At the r²SCAN level, CeHfNi8B2 in P6/mmm shows a conventional cell volume (12 atoms) of 142.0 Å³ and a volume per atom of 11.83 Å³. At the PET-MAD-S 1.6 (machine-learned potential) level, alpha-CTa2 shows a unit cell volume (3 atoms) of 41.47 Å³. At the r²SCAN level, SrIrIn2 in Cmcm shows a unit cell volume of 389.6 Å³, a number of atoms in the cell of 16 and a volume per atom of 24.35 Å³. At the GGA-PBE level, Hg4SSe2Te in P3m1, no. 156 shows a conventional cell volume (8 atoms) of 252.8 Å³ and a volume per atom of 31.60 Å³.